HfZrPtSe6 in Cm was studied in r2SCAN+rVV10, where its cell volume (Z = 2) equals 434.4 Å³.
rhombohedral bismuth selenide Bi8Se3 in R-3m was studied in rev-vdW-DF2, where its cell volume (hexagonal axes) equals 1071 Å³ and its number of formula units Z equals 3.